Formula & Space group & Theory & E_form(RPA) normalised by the number of S atoms [eV] \\
\hline
BaSnS2 & P21/c & derived from the RPA on formation and cohesion (on r2SCAN's orbitals) & -3.06 \\